SrCrF6 (space group R-3) | r2SCAN+U | mean electron mass: 11.00 electron masses
MgMnInCl5 (space group C2/c) | HSE | sizes of the largest moments within atomic spheres (Mn): 4.35 μB